DFT (PBE) predicts that La3MnI3 (space group P2_1/m) has a volumetric mass density of 5.48 g/cc, an energy relative to the most stable decomposition products of 70 meV per atom, an E_coh of 3.79 eV per atom and a N(E_F) of 0.79 per eV per atom.

r2SCAN meta-GGA predicts that Li2LaIrH8 (space group P-3) has a volumetric mass density of 5.21 g/cc, an energy relative to the most stable decomposition products of 7 meV per atom and an E_coh of 3.32 eV per atom.